First-principles data

Task: estimate the r²SCAN result for Sn3Hf [Pmma, #51].
Answer: volume of the unit cell (Z = 4) 413.3 Å³ and volume per atom 25.83 Å³

Task: estimate the HSEsol result for K2MgAs2 [P-421m].
Answer: volume of the unit cell 270.7 Å³ and number of atoms in the cell 10

Task: estimate the AM05 result for 3R-CaSi2.
Answer: volume of the unit cell (hexagonal axes) 197.5 Å³, number of atoms in the cell 9 and volume per atom 21.95 Å³

Q: What does SOGGA give for LiCd9 [P4/mmm, #123]?
A: The volume of the unit cell is 199.3 Å³, the number of atoms in the cell is 10 and the volume per atom is 19.93 Å³.

Q: What does GGA-PBEsol give for GeTiO3 [Amm2, #38]?
A: The volume of the unit cell (Z = 2) is 119.9 Å³.

Task: estimate the r²SCAN result for Y2Zn4HfO4S5 [P-4m2].
Answer: volume of the unit cell 267.0 Å³ and number of formula units Z 1

Task: estimate the GGA-PBEsol result for Sn3ZnPb2S6 [C2/m, #12].
Answer: volume of the unit cell (Z = 2) 559.3 Å³

Task: estimate the optB88-vdW result for ZrTeH2 [R-3m, #166].
Answer: volume of the unit cell (hexagonal axes, 24 atoms) 362.3 Å³